First-principles data

According to MACE-MPA-0 (machine-learned potential), CuScHf (P4/nmm) (remark: without LO-TO splitting) has a maximum zone-center phonon frequency (no LO-TO splitting) of 149 cm⁻¹. At the DFT (PBEsol) level, In substituting for Ga (site 2 of 4) in Ga4AlP3Sb2 (Cm) (1 in 12) shows a ΔE_sub of 0.4 eV. According to r2SCAN+rVV10 with HSE06 band edges, Ca on Ag's site in CaAcAgTe3 (P21/m) (in the growth that favours it most) has an E_f(q = +1, EF = E_VBM) of 0.91 eV, an E_f(q = 0, EF = E_VBM) of 2.35 eV and an E_f(q = -1, EF = E_VBM) of 4.08 eV. According to DFT (r2SCAN), Mg on Ti's site next to a vacancy of O in anatase TiO2 (I41/amd) (remark: Mg_Ti–v_O(+2) is lower with its parts further apart; the host may rearrange around Mg_Ti–v_O(+2)) has an E_bind ((Mg_Ti–V_O)•• formed from Mg_Ti× + V_O••, positive means attraction) of 0.32 eV. According to DFT (r2SCAN), Sn₄ZnNi₁₅ (P4/mmm) has an electronic density of states N(EF) with SO coupling of 0.61 per eV per atom. At the HSE06 + SOC level, anti-Ruddlesden-Popper Sr₄Sb₂O (I4/mmm) shows an undoped conductivity σ divided by scattering time τ at 900 K of 0.0010 ×10¹⁸ per Ω m s. At the r2SCAN+rVV10 with HSE06 band edges level, the Mo(110)/baddeleyite-type ZrO₂(111) interface shows an electron injection barrier of 1.14 eV. According to r2SCAN+rVV10, Cs3Tl2AgBr9 (P-3m1) has an absorption cross section per unit volume of a small sphere in water from 400 to 700 nm of 17 μm²/μm³ and an absorption cross section per unit volume of a small sphere in water from 700 to 1350 nm of 8.6 μm²/μm³. According to r2SCAN+D3(BJ), a two-dimensional structure of OsKOCl₄ (C2/m) (2-layer) (remark: doubtful) has a net spin moment of 0.1 μB per atom. At the hybrid DFT (HSE06) level, Cu3ZnNi4O12 (Im-3) shows a maximum absolute local magnetic moment on Ni (atomic-sphere integration) of 0.97 μ_B and a maximum absolute local magnetic moment on O (atomic-sphere integration) of 0.10 μ_B. According to DFT (r2SCAN), Mg₃La₈ (C2/m) has an energy above hull (E_hull) of 21 meV/atom, a cohesive energy (E_coh) of 3.38 eV per atom and a theoretical density of 5.17 g/cm^3. According to DFT (r2SCAN), LaTiTeO6 (P-31c) has a formation enthalpy of -2.5 eV per atom. At the DFT (r2SCAN) level, NdMoBO6 (P21/c) shows a second-order elastic constant C11 of 169 GPa, a second-order elastic constant C12 of 23.5 GPa, a second-order elastic constant C13 of 71.9 GPa, a second-order elastic constant C22 of 124 GPa, a second-order elastic constant C23 of 75.1 GPa and a second-order elastic constant C33 of 177 GPa. At the r2SCAN+rVV10 level, C₁₈H₁₈N₄O₆ (P1) shows a formation enthalpy of -0.2 eV per atom. At the DFT (PBEsol) level, BaPdO3 (P63mc) shows a G_VRH of 28.11 GPa, a VRH-averaged elastic modulus E of 74.30 GPa, an elastic stiffness coefficient c11 of 118.9 GPa, an elastic stiffness coefficient c12 of 42.67 GPa and an elastic stiffness coefficient c13 of 27.72 GPa. According to hybrid DFT (HSE06), brownmillerite-type dicalcium ferrite has a calculated energy gap of 3.3 eV. At the r2SCAN + SOC level, KC3O3 (Fddd) (remark: The undoped crystal's own electrons and holes change the coefficient by 10 μV/K or more up to 10¹⁸ per cm³ at 900 K, and the second set's often at heavier doping and lower temperature too. Those values hang on the gap, and on giving electrons and holes the same relaxation time. r2SCAN usually makes a gap too narrow. HSE06 gives these bands a gap of 1.79 eV; The holes are so heavy that they may hop rather than move in bands, which the calculation assumes) shows an undoped conductivity σ divided by scattering time τ at 900 K of 0.0019 ×10¹⁸ per Ω m s. According to DFT (r2SCAN), ZnAu₄Nb (P4/mmm) has an electronic density of states N(EF) with SO coupling of 0.46 per eV per atom. According to DFT (r2SCAN), Dy2SnS5 (Pbam) has a mean LO phonon frequency ωLO of 34 meV. At the DFT (r2SCAN) level, an Al₃Ni₄Ge(321) slab (Im-3m) (without spin polarization) shows a γ_surf of 1.6 J/m². According to rVV10, a substitutional Te impurity at the Ge site (Te_Ge) in α-germanium selenide (substituted fraction x = 1/16) has a ΔE_sub of 1.4 eV. According to r2SCAN + SOC, AlInCu₂Se₄ (I-42m) (remark: The undoped crystal's own electrons and holes change the coefficient by 10 μV/K or more up to 10¹⁹ per cm³ at 600 K and up to 10¹⁹ at 900 K, and the second set's often at heavier doping and lower temperature too. Those values, of which some even have their sign reversed, hang on the gap, and on giving electrons and holes the same relaxation time. r2SCAN usually makes a gap too narrow. HSE06 gives these bands a gap of 1.14 eV) has an undoped conductivity σ along lattice vector a divided by scattering time τ at room temperature of 0.00058 ×10¹⁸ per Ω m s, an undoped conductivity σ along lattice vector a divided by scattering time τ at 600 K of 0.090 ×10¹⁸ per Ω m s, an undoped conductivity σ along lattice vector a divided by scattering time τ at 900 K of 0.61 ×10¹⁸ per Ω m s, a σc/τ (undoped, 300 K) of 0.00050 ×10¹⁸ per Ω m s, a σc/τ (undoped, 600 K) of 0.078 ×10¹⁸ per Ω m s and a σc/τ (undoped, 900 K) of 0.51 ×10¹⁸ per Ω m s. According to hybrid DFT (HSE06), ZnMg₂S₃ (Cmc2₁) has a calculated minimum direct band gap of 4.21 eV. At the SevenNet-0 (machine-learned potential) level, NbHfAlO₆ (P-31c) shows a bulk modulus of 182 GPa. According to hybrid DFT (HSE06), V₂O (P-3m1) has a lowest optical phonon frequency at Γ (imaginary shown as negative) of 51.02 cm⁻¹. At the r2SCAN + SOC level, electrons in Cu2BeGeTe4 (I-4) (remark: The undoped crystal's own electrons and holes change the coefficient by 10 μV/K or more up to 10¹⁹ per cm³ at 300 K, up to 10¹⁹ at 600 K and up to 10²⁰ at 900 K, and the second set's often at heavier doping and lower temperature too. Those values hang on the gap, and on giving electrons and holes the same relaxation time. r2SCAN usually makes a gap too narrow. HSE06 gives these bands a gap of 0.52 eV) shows a largest ratio of power factor to scattering time at room temperature of 4.2 ×10¹⁰ W/(m K² s), a largest ratio of power factor to scattering time at 600 K of 15 ×10¹⁰ W/(m K² s) and a largest ratio of power factor to scattering time at 900 K of 26 ×10¹⁰ W/(m K² s). At the DFT (r2SCAN) level, HfLi₂Cs₂Se₄ (C222) shows a V/N of 32 Å^3/atom. At the DFT (r2SCAN) level, the (110) surface of CaC2 (I4/mmm) (ending in CaC2 over CaC2) shows a displacement of surface carbon atoms away from the middle of the slab of 0.03 Å and a displacement of surface calcium atoms away from the middle of the slab of -0.07 Å. At the DFT (r2SCAN) level, ZnPtRhHf (I-4m2) shows a DOS near EF (about ±0.2 eV) of 0.264 states/eV per atom and a Fermi-surface average of vF of 7.863 10⁵ m/s. At the DFT (PBEsol) level, RuCo₃Y₂Ge₄ (P-4m2) shows a bulk modulus of 138 GPa. At the hybrid DFT (HSE06) level, Sn₃Fe₆Si₂Ge (Immm) shows a DOS near EF (about ±0.4 eV) of 0.178 states/eV per atom and an alloy formation enthalpy from the Fm-3m parent compounds Fe₂SnGe and Fe₂SnSi of 3.978 meV/atom. According to r2SCAN with HSE06 band edges, a missing O atom (V_O) in Zr₃Ca₂O₈ (C2/m) (atomic position 4i: 0.4, 0, 0.57) (remark: further charges may be stable) has a FWHM at room temperature of the luminescence from hole capture by a centre of charge +1 of 0.66 eV.